Calculated properties

Sr$_{2}$OTe [P4/nmm, no. 129]; r2SCAN+rVV10; calculated smallest valence-to-conduction band separation at the same k-point: 2.31 eV; calculated E$_{g}$ (with SOC): 2.14 eV
Mg$_{2}$CdZnS$_{4}$ [I-42m, no. 121]; HSE06 hybrid DFT; calculated smallest valence-to-conduction band separation at the same k-point: 3.51 eV
ordered Mg$_{0.5}$Cd$_{0.5}$Te [P-4m2, no. 115]; HSE06 hybrid DFT; calculated smallest valence-to-conduction band separation at the same k-point: 2.37 eV; calculated E$_{g}$ (with SOC): 2.08 eV; calculated minimum direct band gap with spin-orbit coupling: 2.08 eV
Cu$_{2}$FeInS$_{4}$ [I-42m, no. 121]; HSE06 hybrid DFT; calculated smallest valence-to-conduction band separation at the same k-point: 1.45 eV
Au3 K2 P2 Rb1 [R-3m]; HSE06 hybrid DFT; calculated smallest valence-to-conduction band separation at the same k-point: 1.66 eV; calculated E$_{g}$ (with SOC): 1.42 eV; calculated minimum direct band gap with spin-orbit coupling: 1.42 eV
Cs$_{2}$Hg(NO$_{3}$)$_{2}$ [C2/m, no. 12]; HSE06 hybrid DFT; calculated smallest valence-to-conduction band separation at the same k-point: 4.48 eV; calculated E$_{g}$ (with SOC): 4.19 eV; calculated minimum direct band gap with spin-orbit coupling: 4.46 eV
stibioclaudetite (SbAsO$_{3}$); HSE06 hybrid DFT; calculated smallest valence-to-conduction band separation at the same k-point: 4.59 eV
PbMnO$_{3}$ [P2/c, no. 13]; HSE06 hybrid DFT; calculated smallest valence-to-conduction band separation at the same k-point: 0.15 eV
CdTeO$_{3}$ [Pnma, no. 62]; r2SCAN+rVV10; calculated smallest valence-to-conduction band separation at the same k-point: 3.46 eV
Sc2CF2 [P-3m1]; HSE06 hybrid DFT; calculated smallest valence-to-conduction band separation at the same k-point: 2.38 eV; calculated E$_{g}$ (with SOC): 1.85 eV
HgInPSe [R3m, no. 160]; GW (G0W0 from HSE06); calculated smallest valence-to-conduction band separation at the same k-point: 0.84 eV; spectral weight of the quasiparticle peak at the VBM: 0.76; quasiparticle weight at the conduction band minimum: 0.79; calculated E$_{g}$ (with SOC): 0.76 eV; calculated minimum direct band gap with spin-orbit coupling: 0.76 eV
CsPdHCl$_{6}$ [P-1, no. 2]; HSE06 hybrid DFT; calculated smallest valence-to-conduction band separation at the same k-point: 2.29 eV; calculated E$_{g}$ (with SOC): 2.25 eV